CSi₂ [Imma] by GFN1-xTB (tight binding) -> unit cell volume (Z = 4) 181.5 Å³
MoRu3Co2 [P-6m2] by PBEsol -> conventional cell volume (6 atoms) 76.55 Å³
HfSiSe [I4/mmm] by r2SCAN+rVV10 -> unit cell volume (Z = 8) 449.3 Å³, volume per atom 18.72 Å³
Hf₂Zr₂P [P3̄m1] by rMS-RPBEl -> unit-cell volume 107.2 Å³, number of formula units Z 1
MgHg4SeTe4 [Imm2] by LDA -> cell volume 648.1 Å³, number of formula units Z 2
ZrTa₂Nb₂N₅ [R3m] by PBE -> unit cell volume (hexagonal axes) 331.0 Å³, number of formula units Z 3
Sr₃SnOS₄ [Pa3̄] by r2SCAN -> unit-cell volume 1755 Å³, number of atoms in the cell 72
RaMg₂S₃ [Immm] by r2SCAN -> cell volume V 287.0 Å³, number of atoms in the cell 12